Co₂RhIr₃ (space group R3̄m) was studied in r²SCAN, where its distance to the convex hull equals 60 meV per atom, its energy of cohesion equals 6.00 eV atom⁻¹, its total density of states (TDOS) at EF equals 1.09 per eV per atom, its bare electronic specific heat coefficient γ equals 15.36 mJ/(mol K²), its ρ equals 16.67 g/cm^3 and its formation energy with SOC equals 0.036 eV atom⁻¹. amorphous 70.2Al₂O₃-24.6MgO-5.3Ta₂O₅ (mol%) was studied in r2SCAN+rVV10 (remark: a learned potential made the glass), where its S_vib at T = 300 K equals 1.68 k_B per atom and its zero-point energy (ZPE) equals 87.8 meV per atom. ordered InAs₀.₂₅P₀.₇₅ (space group P4̄3m) was studied in r2SCAN+rVV10, harmonic, at constant volume, where its r²SCAN-calculated harmonic lattice heat capacity Cv at 298 K equals 45.6 J/(mol K). amorphous 59HfO₂-35ZrO₂-6BaO (mol%) was studied in r2SCAN+rVV10 (remark: a learned potential made the glass), where its S_vib at T = 300 K equals 2.44 k_B per atom and its zero-point energy (ZPE) equals 66.6 meV per atom. Nb₂CoSi₃ (space group Cmmm) was studied in PBEsol+DMFT, where its electronic specific-heat coefficient γ equals 10.776 mJ/(mol K²). Ba₅Sr (space group Cm) was studied in r²SCAN, where its distance to the convex hull equals 0.0 meV per atom, its energy of cohesion equals 2.06 eV atom⁻¹, its total density of states (TDOS) at EF equals 0.38 per eV per atom, its bare electronic specific heat coefficient γ equals 5.40 mJ/(mol K²) and its ρ equals 3.28 g/cm^3. Within r²SCAN, Pt₅Al₃ with iron occupying 6 out of 20 platinum sites and zinc occupying 5 out of 12 aluminum sites (remark: it fails the test of stability) is found to have a volume change on formation from the elements of -3.94 %, a heat of formation of -0.617 eV/atom and an energy relative to the lowest-energy decomposition products of 0.11 eV/atom. Within r2SCAN+rVV10, thallium antimony ditelluride (TlSbTe2) (space group R3̄m) is found to have a constant-volume heat capacity at 50 K of 69.2 J/(mol K), a constant-volume heat capacity at 100 K of 90.0 J/(mol K), a constant-volume heat capacity at 200 K of 97.2 J/(mol K), a constant-volume heat capacity at 298 K of 98.4 J/(mol K), a constant-volume heat capacity at 600 K of 99.6 J/(mol K) and a constant-volume heat capacity at 1000 K of 99.6 J/(mol K). LaTi₂B₂ (space group I4/mmm) was studied in PBEsol+DMFT, where its electronic specific-heat coefficient γ equals 12.065 mJ/(mol K²). Within r2SCAN+rVV10, RbAgI3 (space group Cmc21) is found to have a distance to the convex hull of 88 meV per atom, an energy of cohesion of 2.40 eV atom⁻¹, a total density of states (TDOS) at EF of 0.11 per eV per atom, a bare electronic specific heat coefficient γ of 1.25 mJ/(mol K²), a ρ of 4.27 g/cm^3 and a formation energy with SOC of -0.719 eV atom⁻¹. Within r2SCAN+U, Ba₂MnScO₆ (space group Fm3̄m) is found to have a distance to the convex hull of 37 meV per atom, a total density of states (TDOS) at EF of 0.40 per eV per atom, a bare electronic specific heat coefficient γ of 9.3 mJ/(mol K²) and a ρ of 5.96 g/cm^3. Within r²SCAN, CuGa₂ with gold occupying 1 out of 7 copper sites and aluminum occupying 7 out of 14 gallium sites (remark: it fails the test of stability) is found to have a volume change on formation from the elements of -1.50 %, a heat of formation of -0.116 eV/atom and an energy relative to the lowest-energy decomposition products of 0.078 eV/atom. Within r²SCAN, SrNi₂Al₉ (space group I4₁/amd) is found to have a distance to the convex hull of 44 meV per atom, an energy of cohesion of 3.96 eV atom⁻¹, a total density of states (TDOS) at EF of 0.35 per eV per atom, a bare electronic specific heat coefficient γ of 10.0 mJ/(mol K²) and a ρ of 3.79 g/cm^3. Within PBEsol+DMFT, SrZnNiSi2N (space group F222) is found to have an electronic specific-heat coefficient γ of 5.124 mJ/(mol K²). Within r²SCAN, Y3CuGa3Sn2 (space group P-62m) is found to have a distance to the convex hull of 109 meV per atom, an energy of cohesion of 4.09 eV atom⁻¹, a total density of states (TDOS) at EF of 0.34 per eV per atom, a bare electronic specific heat coefficient γ of 7.29 mJ/(mol K²), a ρ of 6.56 g/cm^3 and a formation energy with SOC of -0.612 eV atom⁻¹. Within PBEsol+DMFT, NiPt₃S₄ (space group Fmmm) is found to have an electronic specific-heat coefficient γ of 6.272 mJ/(mol K²). Within GGA-PBEsol, HgCd₂STe₂ (space group Cm) is found to have a lowest optical phonon frequency at Γ (imaginary shown as negative) of 27.62 cm-1, a mean linear expansion coefficient α at 300 K of 3.820 ppm/°C, a Grüneisen γ(300 K) of 0.415, a Cp(300 K) of 144.60 J/(mol K) and a 298.15 K entropy of 278.22 J/(mol K). Within r2SCAN+U+rVV10, MgNi₃F₈ (space group R3̄m) is found to have an entropy of lattice vibrations at 50 K of 14 J/(mol K), an entropy of lattice vibrations at 100 K of 55 J/(mol K), an entropy of lattice vibrations at 200 K of 157 J/(mol K), an entropy of lattice vibrations at 298 K of 246 J/(mol K), an entropy of lattice vibrations at 600 K of 434 J/(mol K) and an entropy of lattice vibrations at 1000 K of 583 J/(mol K). HfZrIr2Co2In2 (space group P-4m2) was studied in PBEsol+DMFT, where its electronic specific-heat coefficient γ equals 46.536 mJ/(mol K²). Within r²SCAN, Ba₅Zn₅In (space group P6̄m2) is found to have a distance to the convex hull of 4 meV per atom, an energy of cohesion of 2.09 eV atom⁻¹, a total density of states (TDOS) at EF of 0.67 per eV per atom, a bare electronic specific heat coefficient γ of 17.4 mJ/(mol K²) and a ρ of 5.32 g/cm^3. Within r2SCAN+rVV10, indium(II) telluride (InTe) (space group R3̄m) is found to have an entropy of lattice vibrations at 50 K of 20.6 J/(mol K), an entropy of lattice vibrations at 100 K of 43.6 J/(mol K), an entropy of lattice vibrations at 200 K of 74.2 J/(mol K), an entropy of lattice vibrations at 298 K of 93.4 J/(mol K), an entropy of lattice vibrations at 600 K of 127.8 J/(mol K) and an entropy of lattice vibrations at 1000 K of 153.0 J/(mol K). Measurements on InTe (I4/mcm) find a standard entropy of 105.7 J/(mol K) (298 K). Pd5AuP (space group P4/mmm) was studied in r²SCAN, where its distance to the convex hull equals 0.0 meV per atom, its energy of cohesion equals 4.24 eV atom⁻¹, its total density of states (TDOS) at EF equals 0.43 per eV per atom, its bare electronic specific heat coefficient γ equals 7.00 mJ/(mol K²), its ρ equals 11.77 g/cm^3 and its formation energy with SOC equals -0.344 eV atom⁻¹. Within r2SCAN+rVV10, amorphous Zr90La10 oxide (remark: a learned potential made the glass) is found to have a S_vib at T = 300 K of 2.33 k_B per atom and a zero-point energy (ZPE) of 66.4 meV per atom. Within r2SCAN, quasi-harmonic to first order, at constant pressure, with the electrons' part, if any, Ca₃Ga₄O₉ (space group Cmm2) is found to have a heat capacity at constant pressure at 300 K (r2SCAN) of 310 J/(mol K). Within r²SCAN, Rh₆In₃Sn₂B₂ (space group P6̄2m) is found to have a distance to the convex hull of 11 meV per atom, an energy of cohesion of 4.99 eV atom⁻¹, a total density of states (TDOS) at EF of 0.28 per eV per atom, a bare electronic specific heat coefficient γ of 8.6 mJ/(mol K²), a ρ of 9.66 g/cm^3 and a formation energy with SOC of -0.473 eV atom⁻¹. Within r2SCAN, harmonic, at constant volume, Ti₄AgIn (space group Cmmm) is found to have a r²SCAN-calculated harmonic lattice heat capacity Cv at 298 K of 139.2 J/(mol K). NiB₄ (space group R3̄m) (+0.8% (0001) biaxial strain) was studied in PBEsol+DMFT, where its electronic specific-heat coefficient γ equals 2.005 mJ/(mol K²). Within PBEsol+DMFT at 600 K with a fixed double counting, Ti₄GeC₂ (space group Cmcm) is found to have a magnetic-ion contribution to the states at the poorer edge of the DMFT gap (0 if there is no gap or a wide band sets it) of 0.00 % and an electronic heat capacity coefficient by DMFT of 8.75 mJ/(mol K²). Within r2SCAN, harmonic, Nb₂CuZn₂Al (space group C2/m) is found to have a r2SCAN first phonon gap ω_top/ω_bottom (no gap = 1) of 1.18, a DFT-r2SCAN zero point energy of 36.9 meV per atom and a phonon entropy at 298 K calculated with r2SCAN of 172.8 J/(mol K). Within PBEsol+DMFT, ZrNb₂WS₈ (space group Pmm2) is found to have an electronic specific-heat coefficient γ of 21.90 mJ/(mol K²). Ga₂NAs (space group R3m) was studied in PET-OMAD-S (machine-learned potential), where its lowest optical phonon frequency at Γ (imaginary shown as negative) equals 80.80 cm-1, its mean linear expansion coefficient α at 300 K equals 9.399 ppm/°C, its linear thermal expansion coefficient perpendicular to the c axis at 300 K equals 15.91 ppm/°C, its linear thermal expansion coefficient parallel to the c axis at 300 K equals -3.627 ppm/°C, its Grüneisen γ(300 K) equals 1.222 and its Cp(300 K) equals 87.52 J/(mol K). InGa3Al (space group C2/m) was studied in r²SCAN, where its distance to the convex hull equals 90 meV per atom, its energy of cohesion equals 2.81 eV atom⁻¹, its total density of states (TDOS) at EF equals 0.31 per eV per atom, its bare electronic specific heat coefficient γ equals 3.65 mJ/(mol K²) and its ρ equals 5.80 g/cm^3.